BaPtCd (space group Cmcm) by r²SCAN → unit cell volume (12 atoms) 344.6 Å³
Co₉H (space group P6₃mc) by r²SCAN → unit cell volume 195.4 Å³, number of atoms in the cell 20
Mg3SnTe4 (space group P4/mmm) by r²SCAN → unit cell volume 224.1 Å³, number of atoms in the cell 8
InGa₃Al₂As₂N₄ (space group Cm) by SevenNet-0 (machine-learned potential) → volume of the conventional unit cell 368.0 Å³, number of atoms in the cell 24
MgFe₂Sb₂O₉ (space group Pnma) by r2SCAN+U → volume of the unit cell (Z = 4) 745.9 Å³
ScGaAl₂O₆ (space group P1) by MACE-MPA-0 (machine-learned potential) → cell volume V (Z = 1) 109.9 Å³
Ni₈GeSi₇ (space group R3) by MACE-MPA-0 (machine-learned potential) → conventional cell volume (hexagonal axes, 48 atoms) 548.4 Å³, volume per atom 11.42 Å³
Li₄NbO₅ (space group P-1) by HSE → conventional cell volume (20 atoms) 187.0 Å³
Ba₃YB₉O₁₈ (space group P6₃/m) by r²SCAN → conventional cell volume (62 atoms) 760.1 Å³
LiGeN (space group P6₃mc) by vdW-DF-cx → unit cell volume 74.47 Å³, number of atoms in the cell 6, volume per atom 12.41 Å³
Cs₂NaYI₆ (space group Fm-3m) by r2SCAN+rVV10 → cell volume V (Z = 4) 1775 Å³, volume per atom 44.38 Å³
Y₄CoInGe₄ (space group C2/m) by r²SCAN → conventional cell volume (Z = 4) 843.2 Å³
BeHg₃S₄ (space group I-42m) by HSE → cell volume (Z = 2) 357.2 Å³
Ba₃SrSi₈ (space group R32) by GGA-PBEsol → volume of the unit cell (hexagonal axes, 36 atoms) 870.2 Å³
Cs₂SnCl₄I₂ (space group I4/mmm) by TM → volume of the unit cell 621.4 Å³, number of atoms in the cell 18
Sr₅Ta₄O₁₅ (space group P-3m1) by HSE → unit cell volume 321.0 Å³, number of formula units Z 1